Compound, Space group, Functional, Result, measured
AlB2P2As, No. 119, PBEsol, min. optical phonon freq. at Γ (imag. as negative) 143.1 1/cm; isotropically averaged linear thermal expansion coefficient (TEC) at 300 K 3.604 ppm/°C; average Grüneisen parameter at 300 K 0.663; Cp (300 K) 108.84 J/(mol K); S(298.15 K) 96.78 J/(mol K), -
LaRhO3, No. 62, "a learned potential, harmonic, at constant volume, on a structure that the potential relaxed and DFT didn't", harmonic heat capacity at 298 K by a learned potential 97.5 J/(mol K), -
PrW4C4, No. 87, "PBEsol, quasi-harmonic to first order, at constant pressure, with the electrons' part, if any", isobaric heat capacity C_p at 300 K (PBEsol) 174.6 J/(mol K), -
rock-salt YN, -, PET-OMAD-S (machine-learned potential), isotropically averaged linear thermal expansion coefficient (TEC) at 300 K 9.206 ppm/°C; average Grüneisen parameter at 300 K 1.824; Cp (300 K) 42.20 J/(mol K); S(298.15 K) 43.00 J/(mol K), "heat capacity 39.3 J/(mol K) (298 K), standard entropy 37.7 J/(mol K) (298 K)"